OFR2 predicts that Mg2Y2LuIn in P-3m1 (+1.5% biaxial strain in the (0001) plane) has an average DOS within approximately ±0.2 eV of the Fermi level of 0.788 states/eV per atom, an elastic strain energy of 4.703 meV per atom and an average in-plane stress (tensile positive) of 2.061 GPa.

r²SCAN predicts that ThRh2Ge2 in No. 139 has a DOS(EF) of 0.64 per eV per atom.

HSE06 predicts that Rb2(O2)Br in No. 12 has a maximum absolute local magnetic moment on O (atomic-sphere integration) of 0.32 μ_B.

r²SCAN gives VWRhPt in No. 47 a DOS(EF) of 0.50 per eV per atom.

r²SCAN predicts that Mg3InSn2 in Cmmm (remark: metallic, and in good metals electrons carry most of the heat) has a bulk-to-shear modulus ratio of 3.77, a longitudinal speed of sound of 3.64 km s⁻¹, a transverse sound velocity of 1.61 km s⁻¹, an average elastic wave velocity vm of 1.82 km s⁻¹, a Debye characteristic temperature of 190 K and a minimum lattice thermal conductivity κ_min of 0.47 W m-1 K-1.

PBEsol gives Cs2MgH4 in I4/mmm a lowest optical phonon frequency at Γ (imaginary shown as negative) of 62.57 cm^-1, an ε∞ (isotropic average) of 3.850, a long-wavelength index of refraction (isotropic average) of 1.962 and a birefringence (ne − no) of -0.073.

r²SCAN+rVV10 shifted to the HSE06 gap predicts that C2H2KN5O2 in P21/c has a photon energy at which the direct absorption coefficient reaches 1 μm⁻¹ of 5.41 eV, a theoretical excess of the optical onset over the energy gap of 0.01 eV, a photon energy at which the direct absorption coefficient reaches 10 μm⁻¹ of 5.41 eV, a direct optical absorption coefficient α at λ = 589 nm of 0.00 per μm and an ideal PCE at 0.5 μm absorber thickness (direct transitions only) of 0.0 %.

r²SCAN shifted to the HSE06 gap predicts that Y3MgAlS7 in No. 173 has a refractive index at 589 nm (E ⊥ c) of 2.54 and an index of refraction along c at a wavelength of 589 nm of 2.55.

r²SCAN predicts that Zn2Ga5 in No. 166 has a reflectance (λ = 450 nm) of 81 %, a reflectance (λ = 550 nm) of 84 %, a reflectance (λ = 633 nm) of 87 % and a reflectance (λ = 650 nm) of 87 %.

HSE06 with spin–orbit coupling predicts that negative charge carriers (e⁻) in Tl2PbMo2O8 in No. 166 has a maximum PF/τ at 300 K of 7.8 ×10¹⁰ W/(m K² s), a maximum PF/τ at 600 K of 14 ×10¹⁰ W/(m K² s) and a maximum PF/τ at 900 K of 18 ×10¹⁰ W/(m K² s).

r²SCAN gives K2CdGeS4 in I-42m a G-modulus of 15 GPa and a Young's modulus (Y) of 38 GPa.

r²SCAN+rVV10 gives Fm-3m Ir(100) on Pm-3m ScAl3(100) a separation work of 5.31 J m⁻², a shortest distance across the interface of 2.41 Å and a contact potential difference Φ(Ir) − Φ(ScAl3) of 1.30 eV.

r²SCAN+SOC predicts that a neutral silver monovacancy in Ag4SnBi in No. 216 (24 atoms per supercell) has an average DOS within approximately ±0.4 eV of the Fermi level of 0.356 states/eV per atom.

PBEsol gives BaZrN2 in No. 129 (under uniaxial strain of +1.5% in the [001] direction) a mean atomic volume of 17.9 Å³/atom.

Experiment gives SrTi(PO4)2 (C2/c) a density of 3.492 g/cm³ (single crystal, 298 K, X-ray density, single-crystal X-ray diffraction). r²SCAN gives SrTi(PO4)2 in No. 12 an energy above the convex hull of 0.0 meV per atom, an E_coh of 5.95 eV atom⁻¹ and a ρ_calc of 3.48 g/cc.

r²SCAN predicts that Ti3B4 in No. 71 has a mean atomic volume of 9.7 Å³/atom.

r²SCAN+rVV10 predicts that BaRh2Bi2 in P21/m has an ε1 at 633 nm of -4.2 and an ε″(633 nm) of 13.

HSE06 with spin–orbit coupling predicts that holes in Ba2Y2O5 in P4/mmm has a maximum PF/τ at 300 K of 6.8 ×10¹⁰ W/(m K² s), a maximum PF/τ at 600 K of 27 ×10¹⁰ W/(m K² s) and a maximum PF/τ at 900 K of 45 ×10¹⁰ W/(m K² s).

PBEsol+DMFT gives BeHgCuS3 in No. 44 a highest long-lived on-site d-electron moment in the paramagnetic (PM) phase of 0.033 μ_B, a maximum short-time (τ = 0) d-shell moment of 0.478 μ_B and a mass enhancement m*/m of 1.021.

r²SCAN+rVV10 gives chalcopyrite CdSnAs2 in I-42d (at 300 K) a median MFP of heat-carrying phonons of 230 nm, a median vg of heat-carrying phonons of 2.1 km s⁻¹ and a median lifetime of heat-carrying phonons of 98 ps.

HSE06 gives interstitial oxygen in ScVO4 in No. 63 an E(2+/1+) - E_VBM of 0.39 eV, an E_CBM - E(2+/1+) of 4.24 eV, an E(1+/0) - E_VBM of 1.92 eV, an E_CBM - E(1+/0) of 2.71 eV, an E(0/2-) - E_VBM of 3.11 eV and an E_CBM - E(0/2-) of 1.52 eV.

r²SCAN+rVV10 predicts that C14H12F12I2N2 in P-1 has a stiffness coefficient c44 of 14.3 GPa, a stiffness coefficient c55 of 9.3 GPa, a stiffness coefficient c66 of 4.8 GPa, a stiffness coefficient c14 of 7.9 GPa, a stiffness coefficient c15 of 2.7 GPa and a stiffness coefficient c16 of 2.2 GPa.

When Ni3C (R-3c) is measured, a = 4.553, c = 12.92 Å (rhombohedral, hexagonal axes). r²SCAN gives Ni3C in No. 167 a lattice parameter a of 4.552 Å and a c of 12.81 Å.

PET-OMAD-S (machine-learned potential) predicts that Pd5GeP in No. 123 (remark: without LO-TO splitting) has a highest-frequency Γ mode without LO–TO splitting of 334 cm^-1.

HSEsol gives AuIn2Sn2Sb in No. 166 a theoretical VBM–CBM gap of 0.00 eV.

r²SCAN+U gives La3NiAl2O9 in P-3m1 a nearest-neighbour Al–O distance of 1.87 Å, a nearest-neighbour Ni–O distance of 1.94 Å and a nearest-neighbour La–O distance of 2.65 Å.

r²SCAN gives Ta5Cu3 in No. 123 a mean atomic volume of 15.7 Å³/atom.

r²SCAN with HSE06 band edges gives Se vacancy in Zn5SeS4 in I-4m2 (in the growth that favours it most) a ΔHf (EF = E_VBM + Eg/2) of 2.00 eV.

HSE06 predicts that Tl3Er3ZrSe8 in R-3m (remark: 4f levels left out) has a theoretical minimum direct band gap of 1.21 eV, a theoretical band gap with SOC of 1.15 eV and a theoretical direct band gap with SOC of 1.15 eV.

r²SCAN predicts that Ba2Ag4Sn5 in Immm has a nearest-neighbour Ag–Sn distance of 2.83 Å and a nearest-neighbour Ba–Ag distance of 3.51 Å.

r²SCAN gives Y2Cu12Al5 in No. 166 an ε1 at 633 nm of -11 and an ε″(633 nm) of 12.

r²SCAN+rVV10 predicts that K6SrBr8 in No. 225 has a mean atomic volume of 37.2 Å³/atom.